{"formula": "In2Sc4CN", "sg": "P-3m1", "xc": "DFT (r2SCAN)", "mean interband ε″ (800–2500 nm)": 22}
{"formula": "PdIr", "sg": "Pmmn", "xc": "DFT (r2SCAN)", "mean interband ε″ (800–2500 nm)": 104}
{"formula": "Sc6SiAs2S3", "sg": "C2/m", "xc": "DFT (r2SCAN)", "mean interband ε″ (800–2500 nm)": 4.6}
{"formula": "Sc2TlP", "sg": "R-3m", "xc": "DFT (r2SCAN)", "mean interband ε″ (800–2500 nm)": 16}
{"formula": "NiSc2Si2", "sg": "P4/mbm", "xc": "DFT (r2SCAN)", "mean interband ε″ (800–2500 nm)": 24}
{"formula": "AlTiHf", "sg": "P6_3/mmc", "xc": "DFT (r2SCAN)", "mean interband ε″ (800–2500 nm)": 24}
{"formula": "AlFeRh2", "sg": "P4/mmm", "xc": "DFT (r2SCAN)", "mean interband ε″ (800–2500 nm)": 21}
{"formula": "Zr2Cu3Zn", "sg": "P63/mmc", "xc": "DFT (r2SCAN)", "mean interband ε″ (800–2500 nm)": 49}
{"formula": "V3MnFe2", "sg": "P4/mmm", "xc": "DFT (r2SCAN)", "mean interband ε″ (800–2500 nm)": 38}
{"formula": "ZnRh4La2Ge3", "sg": "P-4m2", "xc": "DFT (r2SCAN)", "mean interband ε″ (800–2500 nm)": 36}
{"formula": "PdSc2", "sg": "P-62m", "xc": "DFT (r2SCAN)", "mean interband ε″ (800–2500 nm)": 25}
{"formula": "PdY2Te", "sg": "Cmcm", "xc": "r2SCAN+rVV10", "mean interband ε″ (800–2500 nm)": 18}
{"formula": "Ga2CrMo3C2", "sg": "P3m1", "xc": "DFT (r2SCAN)", "mean interband ε″ (800–2500 nm)": 33}
{"formula": "CuIr8Y3", "sg": "R3m", "xc": "DFT (r2SCAN)", "mean interband ε″ (800–2500 nm)": 63}
{"formula": "SnTi4C2S", "sg": "P-6m2", "xc": "DFT (r2SCAN)", "mean interband ε″ (800–2500 nm)": 34}
{"formula": "Ta4GeC2P", "sg": "P-6m2", "xc": "DFT (r2SCAN)", "mean interband ε″ (800–2500 nm)": 35}
{"formula": "ScPt9Sn2", "sg": "P4/mmm", "xc": "DFT (r2SCAN)", "mean interband ε″ (800–2500 nm)": 31}
{"formula": "Ca3Pt7Al2", "sg": "R-3m", "xc": "DFT (r2SCAN)", "mean interband ε″ (800–2500 nm)": 51}
{"formula": "La2CaBaSe4", "sg": "P2/m", "xc": "r2SCAN+rVV10", "mean interband ε″ (800–2500 nm)": 3.2}
{"formula": "AlSr2Ge3", "sg": "Fmmm", "xc": "DFT (r2SCAN)", "mean interband ε″ (800–2500 nm)": 24}
{"formula": "Pt9GaAl2", "sg": "P4/mmm", "xc": "DFT (r2SCAN)", "mean interband ε″ (800–2500 nm)": 21}
{"formula": "RuRhIn2", "sg": "P4/mmm", "xc": "DFT (r2SCAN)", "mean interband ε″ (800–2500 nm)": 19}
{"formula": "Pt2Au3Zn4", "sg": "C2/m", "xc": "DFT (r2SCAN)", "mean interband ε″ (800–2500 nm)": 29}
{"formula": "Fe3NbTa2", "sg": "P4/mmm", "xc": "DFT (r2SCAN)", "mean interband ε″ (800–2500 nm)": 30}